DFT results

We ran DFT-r2SCAN on La2Pt4CuP3 (P-4m2) and found that its mean interband ε″ (800–2500 nm) is 23. We ran DFT-r2SCAN on CaCuGaGe2 (I-4m2) and found that its mean interband ε″ (800–2500 nm) is 25. When CaAg₂Sn₂ (C2/m, monoclinic) is calculated with DFT-r2SCAN, the mean interband ε″ (800–2500 nm) is 17. When Ca₇Ga₃N₂ (Cmmm, orthorhombic) is calculated with DFT-r2SCAN, the mean interband ε″ (800–2500 nm) is 6.4. When Pd7Pt5 (C2/m) is calculated with DFT-r2SCAN, the mean interband ε″ (800–2500 nm) is 51. When Ti₄Rh₅Ga (P4/mmm, tetragonal) is calculated with DFT-r2SCAN, the mean interband ε″ (800–2500 nm) is 29. When HfZrIn₂ (Cmmm, orthorhombic) is calculated with DFT-r2SCAN, the mean interband ε″ (800–2500 nm) is 17. When Ti4MoBi (C2/m) is calculated with DFT-r2SCAN, the mean interband ε″ (800–2500 nm) is 43. We ran DFT-r2SCAN on ScMgNiRh (F-43m) and found that its mean interband ε″ (800–2500 nm) is 38. When Nb₅Ir₄Zn (P4/mmm, tetragonal) is calculated with DFT-r2SCAN, the mean interband ε″ (800–2500 nm) is 31. We ran DFT-r2SCAN on BaNiIn₆ (P4/mmm, tetragonal) and found that its mean interband ε″ (800–2500 nm) is 32. We ran DFT-r2SCAN on AgAu6Sn (P-6m2) and found that its mean interband ε″ (800–2500 nm) is 51.